Calculated properties

- Zn6In2N [Fm-3m, no. 225]: PET-OMat-S (machine-learned potential) unit cell volume (Z = 4) 594.4 Å³
- Cs5Co2O7 [P21, no. 4]: r2SCAN+U unit cell volume 685.7 Å³, number of atoms in the cell 28